Task: estimate the r²SCAN+rVV10 result for TlRhNpS3 (P21/m).
Answer: sizes of spin moments (with spin-orbit coupling, Rh) 0.18 μB and sizes of spin moments (with spin-orbit coupling, Np) 2.95 μB

Task: estimate the DFT-r2SCAN result for NpAs (Fm-3m).
Answer: sizes of spin moments (with spin-orbit coupling, Np) 3.47 μB and net spin moment (with spin-orbit coupling) 3.77 μB per formula unit

Task: estimate the DFT-r2SCAN result for Gd5O4(TeO3)2Br3 (C2/m).
Answer: sizes of spin moments (with spin-orbit coupling, Gd) 6.82 μB

Task: estimate the r²SCAN+rVV10 result for Rb2LaPaS4 (P2/m).
Answer: sizes of spin moments (with spin-orbit coupling, Pa) 1.14 μB

Task: estimate the DFT-r2SCAN result for VFe4Ir (F-43m).
Answer: sizes of spin moments (with spin-orbit coupling, V) 2.08 μB, sizes of spin moments (with spin-orbit coupling, Fe) 2.65 μB, sizes of spin moments (with spin-orbit coupling, Ir) 0.54 μB and net spin moment (with spin-orbit coupling) 8.41 μB per formula unit

Q: What does DFT-r2SCAN give for HfZr2CoRh2Al3 (Amm2)?
A: The sizes of spin moments (with spin-orbit coupling, Co) is 0.59 μB.

Q: What does DFT-r2SCAN give for RbKHgF6 (P3m1)?
A: The sizes of spin moments (with spin-orbit coupling, Hg) is 0.57 μB and the sizes of spin moments (with spin-orbit coupling, F) is 0.23 μB.

Task: estimate the r²SCAN+rVV10 result for RbTlPuCl6 (P-31c).
Answer: sizes of spin moments (with spin-orbit coupling, Pu) 3.68 μB and net spin moment (with spin-orbit coupling) 3.86 μB per formula unit

Task: estimate the DFT-r2SCAN result for Yb6Cu16Al7 (Fm-3m).
Answer: sizes of spin moments (with spin-orbit coupling, Yb) 0.15 μB and net spin moment (with spin-orbit coupling) 0.34 μB per formula unit

Task: estimate the DFT-r2SCAN result for Co6Sn4B (P63/mmc).
Answer: sizes of spin moments (with spin-orbit coupling, Co) 0.62 μB

Q: What does DFT-r2SCAN give for Na5Cm4Si4O16F (I-4)?
A: The sizes of spin moments (with spin-orbit coupling, Cm) is 6.23 μB.

Q: What does DFT-r2SCAN give for CaPuGe2O7 (C2)?
A: The sizes of spin moments (with spin-orbit coupling, Pu) is 3.36 μB and the net spin moment (with spin-orbit coupling) is 3.84 μB per formula unit.

Task: estimate the r²SCAN+rVV10 result for FrCrTe2 (R3m).
Answer: sizes of spin moments (with spin-orbit coupling, Cr) 3.27 μB and sizes of spin moments (with spin-orbit coupling, Te) 0.16 μB

Task: estimate the r²SCAN+rVV10 result for RbCePo2 (P63/mmc).
Answer: sizes of spin moments (with spin-orbit coupling, Ce) 1.06 μB

Q: What does DFT-r2SCAN give for CaLaPuN3 (P21/m)?
A: The sizes of spin moments (with spin-orbit coupling, Pu) is 3.54 μB and the net spin moment (with spin-orbit coupling) is 3.85 μB per formula unit.

Task: estimate the DFT-r2SCAN result for Hf3Co2Ir (P4/mmm).
Answer: sizes of spin moments (with spin-orbit coupling, Co) 1.55 μB, sizes of spin moments (with spin-orbit coupling, Ir) 0.35 μB and net spin moment (with spin-orbit coupling) 2.76 μB per formula unit